formula, symmetry, system, theory, result
TiSi2-type TiGe₂, -, (100) in-plane biaxial strain of +2%, r2SCAN meta-GGA, lowest optical phonon at the zone centre (negative if imaginary) 96.67 cm⁻¹
intermetallic ZrAlGa₂, P4/mmm, -, HSE06 hybrid DFT, lowest optical phonon at the zone centre (negative if imaginary) 121.9 cm⁻¹
tin platinum oxide SnPtO₄, Cmmm, -, DFT (PBEsol), lowest optical phonon at the zone centre (negative if imaginary) -90.13 cm⁻¹
lanthanum oxide La₄O, Pm3̄m, -, DFT (PBEsol), lowest optical phonon at the zone centre (negative if imaginary) 78.52 cm⁻¹
NbMoSi₂C₄, P3m1, at 4 GPa, HSE06 hybrid DFT, lowest optical phonon at the zone centre (negative if imaginary) 76.35 cm⁻¹
MgCl2, -, "sheet, -0.5% biaxial strain in its plane", r2SCAN meta-GGA, lowest optical phonon at the zone centre (negative if imaginary) 157.5 cm⁻¹
beryllium cadmium oxide BeCdO₂, I4̄2d, at 6 GPa, r2SCAN meta-GGA, lowest optical phonon at the zone centre (negative if imaginary) 125.3 cm⁻¹; mean electronic relative permittivity 4.223; long-wavelength refractive index (mean over directions) 2.055; birefringence (extraordinary less ordinary index) -0.012
Ni5Al2, R-3m, -, EAM (force field), lowest optical phonon at the zone centre (negative if imaginary) 114.2 cm⁻¹
KMgCuS2, P2/c, -, r2SCAN meta-GGA, lowest optical phonon at the zone centre (negative if imaginary) 14.55 cm⁻¹
ordered Mg₀.₂Hg₀.₈S₀.₂Te₀.₈, I4̄m2, at 1.5 GPa, PET-OMat-S (machine-learned potential), lowest optical phonon at the zone centre (negative if imaginary) 13.91 cm⁻¹
Al₆PAs₃Sb₂, P4̄m2, -, DFT (PBEsol), lowest optical phonon at the zone centre (negative if imaginary) 51.52 cm⁻¹
intermetallic ZrPdAl, P6₃/mmc, -, DFT (PBEsol), lowest optical phonon at the zone centre (negative if imaginary) 78.22 cm⁻¹
As5P3, P3m1, "+3% uniaxial strain along [11-20], other dimensions held", rVV10, lowest optical phonon at the zone centre (negative if imaginary) 78.78 cm⁻¹
intermetallic TaCu₂In, Fm3̄m, (110) in-plane biaxial strain of +2%, HSE06 hybrid DFT, lowest optical phonon at the zone centre (negative if imaginary) 124.8 cm⁻¹
Ga₄Al₃PAs₆, R3m, "ε_[0001] = +3%, uniaxial", DFT (PBEsol), lowest optical phonon at the zone centre (negative if imaginary) 35.92 cm⁻¹
Zr4NiCu, I422, -, MACE-MPA-0 (machine-learned potential), lowest optical phonon at the zone centre (negative if imaginary) 73.76 cm⁻¹